Pd2CuAu3 (Cmmm)
functional: r2SCAN
interband ε$_2$ at 0.5 eV: 49
interband ε$_2$ at 0.75 eV: 22
interband ε$_2$ at 1 eV: 23
interband ε$_2$ at 1.25 eV: 22
interband ε$_2$ at 1.5 eV: 19
interband ε$_2$ at 2 eV: 14

BaNi$_2$Si$_2$ (I4/mmm)
functional: r2SCAN
interband ε$_2$ at 0.5 eV: 15
interband ε$_2$ at 0.75 eV: 18
interband ε$_2$ at 1 eV: 16
interband ε$_2$ at 1.25 eV: 22
interband ε$_2$ at 1.5 eV: 21
interband ε$_2$ at 2 eV: 7.9